| Compound | Symmetry | Functional | Result |
|---|---|---|---|
| rhombohedral AlYLu2O6 | R32 | GGA-PBEsol | volume of the conventional unit cell (hexagonal axes, 30 atoms) 388.9 Å³ |
| orthorhombic Y2Rh4Ge3 | Cmce | r²SCAN | cell volume V 609.5 Å³; number of formula units Z 4; volume per atom 16.93 Å³ |
| orthorhombic Hf2NbIrO8 | Cmm2 | r2SCAN+rVV10 | unit-cell volume (Z = 2) 285.3 Å³ |
| orthorhombic Ir3Co13 | Cmm2 | MACE-MPA-0 (machine-learned potential) | cell volume 374.0 Å³; number of formula units Z 2; volume per atom 11.69 Å³ |
| hexagonal MgCo6Si5Ge | P-6m2 | GGA-PBEsol | unit cell volume 152.8 Å³; number of formula units Z 1; volume per atom 11.76 Å³ |
| rhombohedral Sc4RhNi2 | R-3m | SevenNet-l3i5 (machine-learned potential) | volume of the unit cell (hexagonal axes, 21 atoms) 387.2 Å³ |
| Sc3Co2Ge3 | Cmcm | GGA-PBEsol | unit cell volume 509.8 Å³; number of formula units Z 4 |
| NaAgSb2O6 | R3 | r2SCAN+rVV10 | volume of the unit cell (hexagonal axes) 394.8 Å³; number of atoms in the cell 30 |